Simulation summary

Task: estimate the r2SCAN result for Ir4Fe3 (C2/m, No. 12).
Answer: spin-spiral energy gain over the lowest collinear state 0.0 meV per magnetic atom, turn angle per unit length of the magnetic spiral 0 ° per nm and canting angle from collinear alignment of the spin spiral's closest spins that rotate relative to each other 0.00 degrees

Q: What does r2SCAN+U give for OsTi2Sr2KO9 (P-3m1, No. 164)?
A: The spin-spiral energy gain over the lowest collinear state is 9.8 meV per magnetic atom, the turn angle per unit length of the magnetic spiral is 433 ° per nm, the spin-spiral period length 2π/q is 8 Å and the canting angle from collinear alignment of the spin spiral's closest spins that rotate relative to each other is 60 degrees.

Q: What does r2SCAN give for Ga4Co2Mn (R-3m, No. 166)?
A: The spin-spiral energy gain over the lowest collinear state is 0.0 meV per magnetic atom, the turn angle per unit length of the magnetic spiral is 0 ° per nm and the canting angle from collinear alignment of the spin spiral's closest spins that rotate relative to each other is 0.00 degrees.

Task: estimate the r2SCAN result for Ca5MgFe4C12O36 (P-1, No. 2).
Answer: spin-spiral energy gain over the lowest collinear state 2.3 meV per magnetic atom, turn angle per unit length of the magnetic spiral 235 ° per nm and spin-spiral period length 2π/q 15 Å